Calculated properties

compound & symmetry & case & theory & calculated absorption onset relative to the band gap [eV] & refractive index at a wavelength of 589 nm & optical birefringence at 589 nm \\
\hline
TiPo3O8 & Ia-3 & gap: HSE06, wavelength: 589, thickness: 500 & an independent-particle absorption spectrum (r2SCAN, shifted to HSE06's gap) & 0.05 & 2.46 & 0.000 \\